| Formula | Symmetry | Case | Theory | min. optical phonon freq. at Γ (imag. as negative) [1/cm] |
|---|---|---|---|---|
| Mg5ZnTe6 | P-31m | +1% uniaxial strain along [0001] | r2SCAN | 38.04 |